First-principles data

crystal & symmetry & system & theory & remark & highest zone-center phonon [cm-1] \\
\hline
Ag$_2$GeMgSe$_4$ & I$\bar{4}$ & - & r2SCAN+rVV10 & without LO-TO splitting & 287 \\
GaSeF & Pnnm & - & SevenNet-l3i5+D3(BJ) (machine-learned potential) & without LO-TO splitting & 527 \\
CuNi$_3$ & P4/mmm & - & DFT-r2SCAN & without LO-TO splitting & 297 \\
PtSi$_2$ & Fm$\bar{3}$m & - & HSE12s+SOC & without LO-TO splitting & 318 \\
Ca$_2$CdTe$_5$Zn$_2$ & I$\bar{4}$m2 & - & DFT-PBEsol & without LO-TO splitting & 242 \\
Co$_2$Hf$_2$InIr$_2$Pb & P$\bar{4}$m2 & - & PET-OMat-S (machine-learned potential) & without LO-TO splitting & 172 \\
CaBi2MnO6 & R3 & - & r2SCAN+U & without LO-TO splitting & 660 \\
MnP-type GeNi & - & ε$_{biax}$ = -1% in the (001) plane & MACE-MPA-0 (machine-learned potential) & without LO-TO splitting & 258 \\